Calculated properties

We ran r2SCAN on intermetallic Fe<sub>6</sub>Ni<sub>5</sub>Ga (#71) and found that its magnetic moment per atom is 1.7 μ_B/atom.

We ran r2SCAN+rVV10 on CaBiO<sub>3</sub> (calcium bismuth oxide) (#14) and found that its magnetic moment per atom is 0.0 μ_B/atom.